Computed values

- Li3Mn2PuSe6 in C2/m: r2SCAN magnitude of the Mn spin magnetic moment with spin-orbit coupling 4.17 μ_B, magnitude of the Pu spin magnetic moment with spin-orbit coupling 4.16 μ_B, net spin moment with SOC 12.86 μB per formula unit
- Bi5 Ge1 Sr8 in I$\bar{4}$: r2SCAN+rVV10 magnitude of the Ge spin magnetic moment with spin-orbit coupling 0.61 μ_B
- Ce1 O6 Ta1 V2 in R3: r2SCAN+U magnitude of the Ce spin magnetic moment with spin-orbit coupling 0.93 μ_B, magnitude of the V spin magnetic moment with spin-orbit coupling 2.13 μ_B, net spin moment with SOC 0.99 μB per formula unit
- Ca3 N8 Ta3 V1 in R$\bar{3}$m: r2SCAN magnitude of the V spin magnetic moment with spin-orbit coupling 1.00 μ_B, net spin moment with SOC 1.35 μB per formula unit
- Hg1 I6 Np1 Tl2 in R3: r2SCAN+rVV10 magnitude of the Np spin magnetic moment with spin-orbit coupling 3.01 μ_B, net spin moment with SOC 2.91 μB per formula unit
- Bi1 Li3 Mn1 O6 in C2: r2SCAN+U magnitude of the Mn spin magnetic moment with spin-orbit coupling 2.62 μ_B
- CrAsTe in P213: r2SCAN magnitude of the Cr spin magnetic moment with spin-orbit coupling 3.00 μ_B, magnitude of the As spin magnetic moment with spin-orbit coupling 0.16 μ_B, net spin moment with SOC 3.00 μB per formula unit
- Cr1 Pd6 Sn1 in P4/mmm: r2SCAN magnitude of the Cr spin magnetic moment with spin-orbit coupling 3.40 μ_B
- Pt1 Rh1 Ti2 in C2/m: r2SCAN magnitude of the Ti spin magnetic moment with spin-orbit coupling 0.47 μ_B
- At1 Ni1 O6 Ra1 in C2: r2SCAN+U magnitude of the Ni spin magnetic moment with spin-orbit coupling 1.00 μ_B, net spin moment with SOC 1.00 μB per formula unit
- Br6 Na1 Rb1 U1 in P$\bar{3}$1c: r2SCAN+U magnitude of the U spin magnetic moment with spin-orbit coupling 1.85 μ_B, net spin moment with SOC 1.90 μB per formula unit
- TiCuAu4 in Pmmm: r2SCAN magnitude of the Ti spin magnetic moment with spin-orbit coupling 0.60 μ_B